Computed values

| formula | space group | system | functional | calculated E_P at the smallest direct gap [eV] |
|---|---|---|---|---|
| Na12Ti2SiS12 | P-42_1c | gap: HSE06, wavelength: 589, thickness: 500 | r2SCAN | 0.16 |
| SnO | Pmc21 | gap: HSE06, wavelength: 589, thickness: 500 | r2SCAN | 3.68 |